Simulation summary

BaEuH2I2 [P4mm] by r2SCAN+rVV10 -> E_above_hull 29 meV atom⁻¹, cohesive energy (E_coh) 3.41 eV per atom, density ρ 5.76 g/cc, SOC-corrected formation energy -1.368 eV per atom
Cu3Mg3(AsO4)4 [P21/c] by r2SCAN -> E_above_hull 15 meV atom⁻¹, cohesive energy (E_coh) 4.48 eV per atom, density ρ 4.36 g/cc
Cs2GeSe3 [C2/m] by r2SCAN+rVV10 -> E_above_hull 0.0 meV atom⁻¹, cohesive energy (E_coh) 3.36 eV per atom, density ρ 4.31 g/cc; vs lab value: Cs2GeSe3 (monoclinic): density 4.248 g/cm³ (calculated from X-ray cell)
SmCuOTe [P4/nmm] by r2SCAN (remark: 4f levels left out) -> E_above_hull 30 meV atom⁻¹, density ρ 7.69 g/cc, SOC-corrected formation energy -2.003 eV per atom
Rb2Mg2BiSb [P4mm] by r2SCAN+rVV10 -> E_above_hull 1 meV atom⁻¹, cohesive energy (E_coh) 2.45 eV per atom, density ρ 4.44 g/cc, SOC-corrected formation energy -0.663 eV per atom
Cu4O(PO4)2 [Pnma] by r2SCAN+U -> E_above_hull 3 meV atom⁻¹, density ρ 4.48 g/cc
Te3SeO8 [P-1] by r2SCAN+rVV10 -> E_above_hull 0.0 meV atom⁻¹, cohesive energy (E_coh) 3.79 eV per atom, density ρ 5.60 g/cc, SOC-corrected formation energy -1.026 eV per atom
K3PdRh3O8 [R-3m] by r2SCAN -> E_above_hull 10 meV atom⁻¹, cohesive energy (E_coh) 4.23 eV per atom, density ρ 5.49 g/cc
Na2Li2OsO6 [P-31m] by r2SCAN -> E_above_hull 11 meV atom⁻¹, cohesive energy (E_coh) 4.38 eV per atom, density ρ 4.93 g/cc, SOC-corrected formation energy -1.611 eV per atom
BaCaMgBr6 [P-31c] by r2SCAN+rVV10 -> E_above_hull 52 meV atom⁻¹, cohesive energy (E_coh) 3.82 eV per atom, density ρ 3.72 g/cc
LiCrP2S6 [C2/c] by r2SCAN+rVV10 -> E_above_hull 0.0 meV atom⁻¹, cohesive energy (E_coh) 3.82 eV per atom, density ρ 2.55 g/cc
Ba5Sb3F [I4/mcm] by r2SCAN+rVV10 -> E_above_hull 0.0 meV atom⁻¹, cohesive energy (E_coh) 4.08 eV per atom, density ρ 5.23 g/cc, SOC-corrected formation energy -1.815 eV per atom
BaSrYBiO6 [F-43m] by r2SCAN -> E_above_hull 52 meV atom⁻¹, cohesive energy (E_coh) 5.35 eV per atom, density ρ 6.58 g/cc, SOC-corrected formation energy -2.573 eV per atom
Fr5CuPoO2 [P4/mmm] by r2SCAN+rVV10 -> E_above_hull 0.0 meV atom⁻¹, density ρ 6.63 g/cc, SOC-corrected formation energy -1.104 eV per atom
CeCu2Se3 [P21/m] by r2SCAN+rVV10 -> E_above_hull 109 meV atom⁻¹, cohesive energy (E_coh) 4.39 eV per atom, density ρ 6.25 g/cc
PuO2(O2)·4H2O [C2/c] by r2SCAN+rVV10 -> E_above_hull 16 meV atom⁻¹, cohesive energy (E_coh) 4.04 eV per atom, density ρ 4.01 g/cc, SOC-corrected formation energy -1.403 eV per atom